Crystal & Symmetry & Theory & Result \\
\hline
TiNbMo2 & Fm-3m & r²SCAN & cell volume V (16 atoms) 259.4 Å³ \\
Cu2GeTeS2 & Cc & HSE06 & unit-cell volume (24 atoms) 509.8 Å³ \\
cubic Y₃TlZnP₄ & P-43m, No. 215 & PBE & cell volume (9 atoms) 273.1 Å³ \\
hexagonal LiY₃S₃TeSe & P-6, No. 174 & PBEsol & cell volume V (Z = 1) 319.6 Å³; volume per atom 35.51 Å³ \\
rock-salt HfN & Fm-3m & r²SCAN & cell volume V 91.83 Å³; number of formula units Z 4 \\
tetragonal Ag₂CuVTe₄ & P-42m, No. 111 & PET-OMAD-S (machine-learned potential) & volume of the unit cell (8 atoms) 232.4 Å³ \\
cubic Sc₂GaAl & Fm-3m, No. 225 & LDA & conventional cell volume 285.1 Å³; number of atoms in the cell 16 \\
ZrNbSi & Ima2 & GAM & conventional cell volume (12 atoms) 205.0 Å³ \\
tetragonal NiZn & - & r²SCAN & cell volume (2 atoms) 23.12 Å³; volume per atom 11.56 Å³ \\
hexagonal scandium phosphide & P6₃/mmc, No. 194 & PET-MAD-S 1.6 (machine-learned potential) & conventional cell volume 153.7 Å³; number of atoms in the cell 8 \\
SrCaZn2O4 & Pmn21 & rigid-ion Morse (force field) & unit-cell volume 208.2 Å³; number of formula units Z 2 \\
monoclinic Pt₅NiGe₂Si & Pm, No. 6 & PBE & cell volume V (Z = 1) 135.0 Å³ \\
rhombohedral LiMgHf₂Ir₂AlSn & R3m, No. 160 & r²SCAN & volume of the conventional unit cell (hexagonal axes) 392.9 Å³; number of formula units Z 3 \\
AgInTe4 & P-1 & MACE-MPA-0 (machine-learned potential) & conventional cell volume (Z = 1) 187.2 Å³ \\
tetragonal Sr₄PbSe₅ & I4/m, No. 87 & MACE-MPA-0 (machine-learned potential) & conventional cell volume 621.0 Å³; number of atoms in the cell 20 \\
19H-silicon carbide & - & PET-MAD-S 1.6 (machine-learned potential) & unit cell volume 393.5 Å³; number of formula units Z 19 \\